Computed values

## WNiCu [Cmmm]
DFT-PBEsol results
cell volume V: 150.2 Å³
number of atoms in the cell: 12

## HfLaO5Sc [Fdd2]
DFT-r2SCAN results
volume of the conventional unit cell: 1731 Å³
number of atoms in the cell: 128

## HfSi4Ti5 [P4/m]
DFT-r2SCAN results
unit cell volume: 156.1 Å³
number of formula units Z: 1

## Cr3GeNa3O8 [P2/m]
SevenNet-l3i5 (machine-learned potential) results
conventional cell volume (15 atoms): 170.8 Å³
volume per atom: 11.39 Å³

## Cl3P2Y4 [P-3m1]
vdW-DF-cx results
cell volume (9 atoms): 210.1 Å³

## MoP [Fm-3m]
DFT-r2SCAN results
cell volume V: 120.5 Å³
number of formula units Z: 4

## La6NP2Se3 [C2/m]
r2SCAN+rVV10 results
volume of the unit cell: 628.6 Å³
number of formula units Z: 2

## InN4Zr6 [Cmcm]
DFT (LDA) results
conventional cell volume (Z = 4): 626.6 Å³

## Co8NbTa2Ti [R3m]
DFT-PBEsol results
cell volume V (hexagonal axes, 36 atoms): 435.6 Å³

## ordered GaSb0.75As0.25 [R3m]
DFT-r2SCAN results
volume of the unit cell (hexagonal axes): 655.8 Å³
number of atoms in the cell: 24

## CoPdPt4 [P4/mmm]
PET-OMat-S (machine-learned potential) results
volume of the unit cell (Z = 1): 88.87 Å³

## Ac2ZnSn [Fm-3m]
DFT-PBEsol results
unit cell volume (Z = 4): 492.7 Å³

## LiMgPS4 [I-4]
DFT-PBE results
volume of the unit cell (14 atoms): 326.8 Å³

## Co3Pd2 [C2/m]
MACE-MPA-0 (machine-learned potential) results
conventional cell volume (Z = 2): 129.8 Å³
volume per atom: 12.98 Å³

## Co3Ru [P-3m1]
DFT-r2SCAN results
unit-cell volume (Z = 2): 92.78 Å³
volume per atom: 11.60 Å³

## ITeY [P4/nmm]
DFT-PBEsol results
unit cell volume: 182.6 Å³
number of atoms in the cell: 6